Simulation summary

| crystal | space group | functional | result |
|---|---|---|---|
| BeHf3Os3Si2 | P-62m | DFT-r2SCAN | unit cell volume (Z = 1) 133.6 Å³; volume per atom 14.84 Å³ |
| CuHg2Se | R-3m | r2SCAN+rVV10 | unit-cell volume (hexagonal axes, 24 atoms) 611.5 Å³; volume per atom 25.48 Å³ |